Simulation summary

With r2SCAN+U, we obtain for the oxygen 1s core state in VO2(A) in P4/ncc a core-electron binding energy (CEBE) measured from the VB top of 529.32 eV. Calculations on Pb on Bi's site in BiPO4 in P21/m (in the growth that favours it most) with r2SCAN with HSE06 band edges yield a defect formation energy at the valence band maximum (q = 0) of 1.24 eV and a defect formation energy at the valence band maximum (q = -1) of 2.58 eV.